Simulation summary

Within HSE06 hybrid DFT, Cd4OS3 (space group Pmn21) is found to have a calculated band gap of 1.79 eV. Ba₂Be₂O₇B₂ (space group P-6c2) was studied in r2SCAN meta-GGA, where its calculated band gap equals 4.46 eV.